With r2SCAN meta-GGA, we obtain for CeB4 [P4/mbm] a K of 178 GPa. With r2SCAN+rVV10, we obtain for BiBr8NaSn2 [P2/m, monoclinic] an electron DOS mass m_de of 1.7 m_0, an effective DOS N_c (T = 300 K) of 5.5e+19 cm⁻³, an energy separation between the two lowest conduction bands of 0.04 eV, an effective mass of holes of 0.71 m_0, a density-of-states mass m_d* for holes of 0.83 m_0 and an effective density of states for holes at T = 300 K of 1.9e+19 cm⁻³. With PBEsol+DMFT at 600 K with a fixed double counting, we obtain for CoHfSn [P-62m, hexagonal] a spectral weight on magnetic ions normalised to the total at the poorer edge of the DMFT energy gap, assigned 0 if there is no gap or a broad band sets it of 0.00 %. With r2SCAN meta-GGA, we obtain for CuInMo2O8 [C2/c] (at 300 K) a κ_L along a in a single 100 nm grain of 2.4 W/(m·K), a b-axis lattice thermal conductivity of a single 100 nm grain of 1.6 W/(m·K) and an intragrain lattice thermal conductivity along c for a grain size of 100 nm of 4.2 W/(m·K).